DFT results

Compound, Symmetry, Theory, Result
La2Ge2Si, "C2/m, #12", r2SCAN, real relative permittivity (n² − k²) at 633 nm 0.95; imaginary part of the dielectric function at 633 nm 19
ScYLa2S4, "P2/m, #10", r2SCAN, C11 150 GPa; C12 42.8 GPa; C13 78.0 GPa; C22 149 GPa; C23 77.7 GPa; C33 126 GPa
Sn2Ag2Mg2Ca, "R-3m, #166", r2SCAN, shear modulus G 27.6 GPa; E-modulus 70.0 GPa; Poisson ratio (ν) 0.27; theoretical density 5.57 g/cm³; inverse volume compressibility 48.5 GPa; universal anisotropic index 1.9
Fe3LaBa2O9, "P-3m1, #164", r2SCAN+U, E above hull 19 meV atom⁻¹; theoretical density 6.56 g/cm³